With HSE12, we obtain for Fe3PdP (space group Pm-3m) a volume of 15.7 Å³ per atom.
Calculations on the 151Eu nuclear gamma resonance (NGR) spectrum of BaEu6H2Si3B6O26 (space group P6mm, #183) with r²SCAN yield an isomer shift against EuF3 (Eu) of 1.5 mm/s.
With PBEsol, we obtain for Ca2ScN3 (space group Immm) a volume of 13.4 Å³ per atom.
Calculations on an As-on-Al antisite in zinc blende AlAs (space group F-43m, #216) with DD-RSH-CAM yield a zero phonon line (hole capture at charge 0) of 1.28 eV, a relaxation energy (hole capture at charge 0) of 0.20 eV, a mean phonon energy (hole capture at charge 0) of 38 meV, a lower bound on the Huang Rhys factor (hole capture at charge 0) of 5.2, a classical barrier to nonradiative capture (hole capture at charge 0) of 1.49 eV and an emission peak if radiative (hole capture at charge 0) of 1.08 eV.
With r²SCAN, we obtain for CuTaO3 (space group Pnma, #62) an elastic constant (C11) of 249 GPa, an elastic constant (C12) of 96.9 GPa, an elastic constant (C13) of 187 GPa, an elastic constant (C22) of 386 GPa, an elastic constant (C23) of 127 GPa and an elastic constant (C33) of 354 GPa.
With r²SCAN, we obtain for Ba5Ga6 (space group Cmmm) a net magnetic moment of 0.00 μB per atom.
Calculations on ScOF (space group P2_1/c, #14) (at 300 kelvin) with r²SCAN yield a cubic forces at classical thermal displacements percent of harmonic of 16, a four phonon percent of heat carrying phonons scattering of 6 and a tunnelling percent of conductivity of 9.
With HSE06+BSE, we obtain for alpha-KrF2 (space group I4/mmm, #139) (pressure: 4 GPa) a binding energy of the lowest direct exciton of 3.943 eV and an energy of the lowest bright exciton of 2.504 eV.
Calculations on BaAu2Ga2 (space group I4/mmm, #139) (+2.25% uniaxial deformation along [001]) with HSE12 yield a lowest optical phonon at the zone centre (negative if imaginary) of 54.03 cm⁻¹.
With HSE06, we obtain for the (13-40) surface plane of Tl3PO4 (space group P6_3, #173) (terminated by half a layer of Tl2O2, with 2 Tl, PO, 2 O, half a layer of Tl2O2 and 2 Tl beneath, from the bulk band edges) a surface ionization energy of 5.48 eV.
With HSE06 with r²SCAN's spin-orbit shift, we obtain for the WSeS/SbI3 vdW heterojunction a computed lower sheet's gap of 2.416 eV and a computed upper sheet's gap of 1.904 eV.
Calculations on NiPdPtCu (space group I-4m2, #119) with r²SCAN with spin–orbit coupling yield a magnetic anisotropy constant of -1.68 MJ/m³, a magnetic anisotropy energy of -0.55 meV per magnetic atom and a spin magnetisation of 0.35 T.
Calculations on Cr2VS4 (space group Cm, #8) with r²SCAN yield an elastic constant (C46) of 13.0 GPa.
With vdW-DF3-opt2, we obtain for kesterite-type Cu2ZnGeTe4 a computed gap between filled and empty levels of 0.000 eV.
Calculations on Ge/HgxZn1−xSe (x = 0.125), (110) orientation, at the in-plane lattice constant of GaAs with HSE06 with spin–orbit coupling (remark: this method failed a lab check: barrier for electrons) yield an electron barrier from the first layer into the second of -0.109 eV.
With r²SCAN+rVV10, we obtain for NpCl6 (space group R-3) a field gradient Vzz (Cl) of 7.59 ×10²¹ V/m², a field gradient's asymmetry (Cl) of 0.02, a quadrupole coupling size (Cl) of 15.0 MHz and a highest NQR line (Cl) of 7.50 MHz.
With r²SCAN, we obtain for Y2NiIr (space group Amm2, #38) a unscreened plasma energy of free electrons of 3.85 eV, a least unscreened plasma energy over polarisations of 3.04 eV, a lowest plasmon of 9.23 eV, a plasmonic quality −ε1/ε2 at 633 nm of 0.06, a sunlight absorbed by an opaque piece of 42 % and a daylight through a 10 nm film of 20 %.
Calculations on Ca2Rh3O8 (space group C2/m) with r²SCAN yield a distance to the next valence band of its spin of 0.01 eV.
Calculations on BeCd5Te6 (space group P3m1, #156) with r²SCAN yield a volume of 33.3 Å³ per atom.
Calculations on KReCl6 (space group F-43m, #216) with HSE06 yield a computed least direct gap of 1.16 eV.
With r²SCAN with HSE06 band edges, we obtain for interstitial N in CaCN2 (space group R-3m, #166) a transition level above valence band (+1/0) of 1.91 eV, a transition level below conduction band (+1/0) of 2.91 eV, a transition level above valence band (0/-1) of 2.00 eV, a transition level below conduction band (0/-1) of 2.82 eV, a transition level above valence band (-2/-3) of 4.32 eV and a transition level below conduction band (-2/-3) of 0.50 eV.
With r²SCAN, we obtain for GeO2 (space group C2, #5) an elastic constant (C11) of 50.3 GPa, an elastic constant (C12) of 14.1 GPa, an elastic constant (C13) of 16.9 GPa, an elastic constant (C22) of 58.0 GPa, an elastic constant (C23) of 9.2 GPa and an elastic constant (C33) of 74.1 GPa.
With r²SCAN, we obtain for Ca2Cu3Ga5 (space group P-4m2) a resistivity times mean free path along worst axis of 46.7 ×10⁻¹⁶ Ω m².
With GLLB-SC, we obtain for Sr5Bi2OTe (space group P4/mmm, #123) a hole mass (harmonic mean over directions) of 0.255 m_e.
Calculations on Cu2ZnHfS4 (space group I-42m, #121) with r²SCAN yield a distance to the next valence band of 0.00 eV.
With r²SCAN, we obtain for Ba4CuNb3O12 (space group Im-3m, #229) an electron density of states mass of 6.0 m_e, an effective density of conduction states at 300 K of 3.7e+20 per cm³, a distance to the next conduction band of 0.00 eV, a hole mass of 1.5 m_e, a hole density of states mass of 8.2 m_e and an effective density of valence states at 300 K of 5.9e+20 per cm³.
Calculations on Ni2Ag2SnSb (space group P4mm, #99) (lattice parameters set to Ag2Au2SnSb values) with PBEsol (remark: without LO-TO splitting) yield a highest zone-center phonon frequency of 139 cm⁻¹.
Calculations on Hf4RhZn (space group P4/mmm) (+1% biaxial strain in the (001) plane) with HSE06 yield a lowest optical phonon at the zone centre (negative if imaginary) of 59.41 cm⁻¹.
Calculations on ScMgZr (space group I4/mmm, #139) with r²SCAN yield a formation energy of 0.22 eV per atom.
With r²SCAN+U+rVV10, we obtain for RbTlNiCl6 (space group P312) a band centre from the valence band top (filled shells, Ni 3d) of -2.77 eV, an electrons per atom (filled shells, Cl 3p) of 5.5 and a band centre from the valence band top (filled shells, Cl 3p) of -1.42 eV.
Calculations on a-HfO2 with a MoTa metal gate with r²SCAN (remark: a learned potential made the glass; this method failed a lab check: effective work function on HfO₂) yield an effective work function of 3.783 eV.
With r²SCAN, we obtain for Zr3Pd4 (space group R-3) a resistivity times mean free path along worst axis of 27.8 ×10⁻¹⁶ Ω m².